Calculated properties

According to r2SCAN, AuMgY (space group P-62m, hexagonal) has a total magnetic moment per formula unit of 0.00 μB.
According to r2SCAN, CrAu4 (space group I4/m) has a net magnetic moment of 0.00 μB/formula unit.